niobium selenide (NbSe) [P63/mmc]
functional: DFT (LDA)
remark: without LO-TO splitting
highest optical phonon frequency at Γ: 248 cm^-1

Ti-Nb-Rh-Ir compound TiNbRhIr [I-4m2]
functional: DFT (r2SCAN)
Nb quadrupolar coupling magnitude: 7.94 MHz
highest Nb NQR frequency: 1.32 MHz
electric field gradient (EFG) Vzz at rhodium nuclei: 4.18 ×10²¹ V/m²
asymmetry parameter of the electric field gradient at Rh: 0.00